DFT results

r2SCAN+rVV10 run on WC-type MoP finished: volume of the conventional unit cell (2 atoms) = 28.66 Å³
r2SCAN run on Ag3PdF6 [P21/c] finished: volume of the conventional unit cell (Z = 2) = 288.4 Å³, volume per atom = 14.42 Å³
r2SCAN run on orthorhombic titanium niobium carbide (TiNb2C2) [Immm] finished: volume of the conventional unit cell = 129.0 Å³, number of atoms in the cell = 10
r2SCAN run on trigonal GaSnIO6 [P312] finished: volume of the conventional unit cell (Z = 1) = 121.3 Å³
r2SCAN run on trigonal magnesium tantalum oxide (Mg2TaO4) [P3m1] finished: volume of the conventional unit cell (Z = 6) = 476.7 Å³
rev-vdW-DF2 run on cubic intermetallic RuRhZnSn [F-43m] finished: volume of the conventional unit cell (16 atoms) = 240.3 Å³
PBEsol run on tetragonal ThNBr [P4/nmm] (remark: doubtful: it relaxed to a cell whose proportions differ from the given one's by over 8%) finished: volume of the conventional unit cell (Z = 2) = 123.6 Å³
r2SCAN+rVV10 run on GaGeAs [P3m1] finished: volume of the conventional unit cell (6 atoms) = 135.6 Å³
r2SCAN+rVV10 run on LaAu3Te3 [R-3] finished: volume of the conventional unit cell (hexagonal axes, 42 atoms) = 1207 Å³
RPBE run on cubic lanthanum boride (LaB6) [Pm-3m] finished: volume of the conventional unit cell (Z = 1) = 73.08 Å³
r2SCAN run on MgZn2Se3 [Cc] finished: volume of the conventional unit cell (24 atoms) = 573.6 Å³
HSE06 run on cubic calcium ruthenium hydride (Ca2RuH6) [Fm-3m] finished: volume of the conventional unit cell (36 atoms) = 371.0 Å³
PBEsol run on trigonal intermetallic WNbAl10 [P312] finished: volume of the conventional unit cell (Z = 1) = 186.4 Å³
AM05 run on Ag2ZnSnS3Se [P1] finished: volume of the conventional unit cell = 187.4 Å³, number of formula units Z = 1
r2SCAN+rVV10 run on orthorhombic potassium thallium antimonide (K2TlSb2) [Pnma] finished: volume of the conventional unit cell (Z = 8) = 1503 Å³
r2SCAN run on orthorhombic SrGeH [Cmcm] finished: volume of the conventional unit cell = 246.6 Å³, number of formula units Z = 4